Computed values

Q: What does perturbation theory (r²SCAN) give for GeSiTe3 [P-3] (temperature: 600, bands: hse06, carriers: electrons, doping: 19)?
A: The AMSET input high-frequency relative permittivity is 9.2.

Task: estimate the perturbation theory (r²SCAN) result for BaGa2SiSe6 [P1].
Answer: AMSET input high-frequency relative permittivity 6.1

Q: What does perturbation theory (r²SCAN) give for InAuZn₂Te₄ [Pmn2₁]?
A: The AMSET input high-frequency relative permittivity is 9.9.

Task: estimate the perturbation theory (r²SCAN) result for Li2Cu7NbV2Te12 [Cmm2] (temperature: 600, bands: hse06, carriers: holes, doping: 19).
Answer: AMSET input high-frequency relative permittivity 9.1

Q: What does perturbation theory (r²SCAN) give for ordered Sn₃As₃.₅P₀.₅ [C2] (temperature: 900, bands: hse06, carriers: holes, doping: 19)?
A: The AMSET input high-frequency relative permittivity is 14.9.

Q: What does perturbation theory (r²SCAN) give for Mg₃BN₃ [P4/mmm]?
A: The AMSET input high-frequency relative permittivity is 4.7.

Q: What does perturbation theory (r²SCAN+U) give for PbCuAsO4 [P2/c] (temperature: 600, bands: hse06, carriers: electrons, doping: 19)?
A: The AMSET input high-frequency relative permittivity is 3.9.

Task: estimate the perturbation theory (r²SCAN) result for Ga₁₂ZnBa₄Ge₄P₆ [I4̄3m] (temperature: 600, bands: hse06, carriers: electrons, doping: 19).
Answer: AMSET input high-frequency relative permittivity 16.3

Task: estimate the perturbation theory (r²SCAN) result for In₂Ag₂Te₃S [C2].
Answer: AMSET input high-frequency relative permittivity 9.0

Q: What does perturbation theory (r²SCAN) give for wurtzite CdSe [P6₃mc]?
A: The AMSET input high-frequency relative permittivity is 6.4.